DFT results

| Formula | Space group | Functional | Remark | Net moment [μB per formula unit] |
|---|---|---|---|---|
| RbCsP2S6 | Pmmn, no. 59 | r²SCAN | - | 0.00 |
| NbNaN2 | Cm, no. 8 | r2SCAN+rVV10 | - | 0.00 |
| AlMn3Ti4 | P4/mmm, no. 123 | r²SCAN | the magnetic order is undecided | 1.58 |
| Rh2RbSb2 | I4/mmm, no. 139 | r²SCAN | - | 0.00 |
| SiTe2 | P42/nmc, no. 137 | r2SCAN+rVV10 | - | 0.00 |
| AuHgSI | P21/m, no. 11 | r2SCAN+D4 | - | 0.00 |
| MnVO4 | P-1 | r2SCAN+U | - | 0.00 |
| rock-salt YSe | - | r²SCAN | - | 0.00 |
| celestine (SrSO4) | Pnma | r2SCAN+rVV10 | - | 0.00 |
| Cr2OSeI2 | Pmm2, no. 25 | DFT-LDA | another spin order may be lower | 6.01 |
| Zr2Mn2N | P-3m1 | r2SCAN+rVV10 | - | 0.00 |
| MoMn2N4 | Fd-3m, no. 227 | r²SCAN | - | 7.76 |
| Pd12Cu3Ge4 | I-43d | r²SCAN | - | 0.00 |
| tetragonal Mn2PtSn | I-4m2 | GGA-PBE | - | 0.00 |
| Mn4Ca4P4CN3 | I4mm, no. 107 | r²SCAN | another spin order may be lower | 5.95 |
| TaMoTiO6 | P-31c, no. 163 | TASK | other calculations of this phase find no net moment | 3.00 |